Simulation summary

Within PET-OMat-S (machine-learned potential), HfZrMo2Si2 [Pmc21] is found to have a cell volume V of 201.5 Å³, a number of formula units Z of 2 and a volume per atom of 16.79 Å³.

the V-W compound VW [#65] was studied in r2SCAN, where its cell volume (4 atoms) equals 58.37 Å³ and its volume per atom equals 14.59 Å³.

LiGe₂C₄ [#38] was studied in PBE, where its unit cell volume equals 177.6 Å³, its number of formula units Z equals 2 and its volume per atom equals 12.68 Å³.

Within HISS, rock-salt uranium monobismuthide is found to have a unit-cell volume of 282.3 Å³ and a number of formula units Z of 4.

Within MEAM (force field), the Ti-Pd compound TiPd₈ [#139] is found to have a volume of the unit cell of 266.4 Å³, a number of formula units Z of 2 and a volume per atom of 14.80 Å³.

Within PBE, TeSO₆ [#148] is found to have a cell volume V (hexagonal axes) of 247.4 Å³ and a number of atoms in the cell of 24.

TaSTe [#187] was studied in r2SCAN+rVV10, where its conventional cell volume (Z = 2) equals 138.6 Å³.

Within r2SCAN, Sr3Ga2Sn4 [C2/m] is found to have a unit cell volume of 533.3 Å³, a number of formula units Z of 2 and a volume per atom of 29.63 Å³.

Within PBE+U, SrNiCr3O8 [R-3m] is found to have a unit cell volume (hexagonal axes, 39 atoms) of 542.1 Å³ and a volume per atom of 13.90 Å³.

full-Heusler Ru₂TiSi was studied in vdW-DF-cx, where its volume of the conventional unit cell equals 210.6 Å³ and its number of formula units Z equals 4.

MgFeGa [P4122] was studied in r2SCAN, where its unit cell volume (12 atoms) equals 184.7 Å³.

Within r2SCAN+U, LaTiAsO₆ [#182] is found to have a cell volume (18 atoms) of 227.9 Å³.

vanadium ruthenium telluride (VRuTe₃) [#148] was studied in PBEsol, where its volume of the unit cell (hexagonal axes, 30 atoms) equals 671.2 Å³ and its volume per atom equals 22.37 Å³.

Within r2SCAN, the La-Pt-Au compound LaPtAu [#12] is found to have a volume of the unit cell of 274.4 Å³, a number of formula units Z of 4 and a volume per atom of 22.87 Å³.

CaCu₃(OH)₆Cl₂ [#5] was studied in r2SCAN+rVV10, where its cell volume (Z = 2) equals 400.7 Å³ and its volume per atom equals 11.13 Å³.

LuZn(PO₄)(SO₄) [#119] was studied in r2SCAN, where its cell volume V (24 atoms) equals 265.9 Å³.

Within PBEsol, ZrVO4 [P-4m2] is found to have a unit cell volume (6 atoms) of 60.60 Å³.

Within r2SCAN, the Hf-Zr-Co-Zn compound HfZr₃Co₄Zn₂ [#5] is found to have a volume of the unit cell of 309.6 Å³ and a number of formula units Z of 2.

Y7ScTa24N48 [Cm] was studied in r2SCANh, where its cell volume V (Z = 2) equals 1798 Å³ and its volume per atom equals 11.24 Å³.

barium neptunium molybdenum oxide (Ba₂NpMoO₆) [#87] was studied in r2SCAN+U, where its unit-cell volume equals 304.8 Å³ and its number of formula units Z equals 2.

cesium rubidium chromium oxide (Cs₄Rb₂Cr₂O₇) [#14] was studied in PBE+U, where its unit-cell volume (Z = 2) equals 702.9 Å³.

Within r2SCAN, terbium ruthenium phosphide (TbRu₄P₁₂) [#204] is found to have a cell volume V of 521.9 Å³, a number of atoms in the cell of 34 and a volume per atom of 15.35 Å³.

HgS [P63mc] was studied in PBEsol, where its conventional cell volume (Z = 4) equals 205.0 Å³.

Within PET-OMAD-S (machine-learned potential), ordered Ba₀.₅Sr₀.₅NiZnGe₂ [#21] is found to have a cell volume of 377.5 Å³ and a number of atoms in the cell of 20.

Within r2SCAN+D3(BJ)-ATM, the Rh-Pt compound Rh₄Pt₅ [#139] is found to have a conventional cell volume of 261.1 Å³ and a number of atoms in the cell of 18.

Within optB88-vdW, B2 AlNi is found to have a unit cell volume (2 atoms) of 24.08 Å³.

barium yttrium indium telluride (Ba₂YInTe₅) [#36] was studied in vdW-DF2, where its unit cell volume (Z = 4) equals 1454 Å³ and its volume per atom equals 40.39 Å³.

aluminum bismuth antimonide (Al₂BiSb₂) [#156] was studied in r2SCAN, where its volume of the unit cell equals 2479 Å³ and its number of formula units Z equals 16.

Within HSEsol, LuP2O2N3 [P21/c] is found to have a unit cell volume (32 atoms) of 349.1 Å³.

magnesium cadmium zinc telluride (MgCdZnTe₃) [#3] was studied in LDA, where its unit-cell volume equals 167.4 Å³ and its number of formula units Z equals 1.

Within MACE-MPA-0 (machine-learned potential), lead tin bismuth oxide (Pb₄Sn₂Bi₂O₁₃) [#44] is found to have a unit-cell volume (Z = 2) of 662.5 Å³ and a volume per atom of 15.77 Å³.

the Cr-Ru compound Cr₇Ru [#139] was studied in MACE-MPA-0 (machine-learned potential), where its unit-cell volume equals 194.2 Å³, its number of formula units Z equals 2 and its volume per atom equals 12.14 Å³.